Calculations on the (001) surface plane of intermetallic V₅Mo₂ [C2/m] (V termination above V and V) with r2SCAN meta-GGA yield a workfunction of 3.59 eV.
Calculations on CB electrons in rhombohedral CaC₆ with HSE06 with spin–orbit coupling yield a maximum PF/τ at 300 K of 0.20 ×10¹⁰ W/(m K² s), a maximum PF/τ at 600 K of 0.83 ×10¹⁰ W/(m K² s) and a maximum PF/τ at 900 K of 1.9 ×10¹⁰ W/(m K² s).
Calculations on Pd₄Hf₃Ge₂Si₂ [Immm] with r2SCAN meta-GGA yield a V/N of 16.3 Å3/atom.
With HSE06 hybrid DFT, we obtain for CuGePSe [R3m] (on the lattice of CuGePS) a lowest Γ-point phonon frequency excluding acoustic modes (imaginary reported as negative) of 51.35 cm-1.